Calculated properties

## tetragonal ZrPtAu (I4mm)
r2SCAN results
R(450 nm): 44 %
R(550 nm): 45 %
R(633 nm): 41 %
R(650 nm): 40 %

## SrMgAuZn2 (Imm2)
r2SCAN results
R(450 nm): 61 %
R(550 nm): 73 %
R(633 nm): 81 %
R(650 nm): 81 %

## rhombohedral La$_{8}$SnBi$_{4}$Te$_{3}$ (R$\bar{3}$m)
r2SCAN+rVV10 results
R(450 nm): 36 %
R(550 nm): 35 %
R(633 nm): 35 %
R(650 nm): 34 %

## CaAg4Al8Si (P4mm)
r2SCAN results
R(450 nm): 63 %
R(550 nm): 50 %
R(633 nm): 43 %
R(650 nm): 42 %

## orthorhombic Tm$_{3}$Cu$_{4}$Si$_{4}$ (Immm)
r2SCAN results
R(450 nm): 48 %
R(550 nm): 46 %
R(633 nm): 50 %
R(650 nm): 50 %

## tetragonal PdBe$_{12}$ (I4/mmm)
r2SCAN results
R(450 nm): 49 %
R(550 nm): 42 %
R(633 nm): 49 %
R(650 nm): 49 %

## tetragonal LaZrGe (I4/mmm)
r2SCAN results
R(450 nm): 42 %
R(550 nm): 45 %
R(633 nm): 48 %
R(650 nm): 48 %

## tetragonal Ca$_{5}$Ge$_{3}$ (I4/mcm)
r2SCAN results
R(450 nm): 52 %
R(550 nm): 51 %
R(633 nm): 40 %
R(650 nm): 39 %